{"compound": "In4Al2PSb5", "space_group": "P3m1", "method": "OFR2", "formation energy [eV/atom]": -0.2}
{"compound": "ordered Ta₀.₅Nb₂.₅Fe", "space_group": "I4/mmm", "method": "GGA-PBEsol", "single-crystal elastic constant C13 [GPa]": 144.2, "single-crystal elastic constant C33 [GPa]": 294.4, "single-crystal elastic constant C44 [GPa]": 56.71, "highest spin magnetic moment among all atomic sites [Bohr magnetons]": 1.045, "Hill-averaged Poisson ratio": 0.361, "longitudinal sound velocity vl (polycrystalline) [km/s]": 5.306}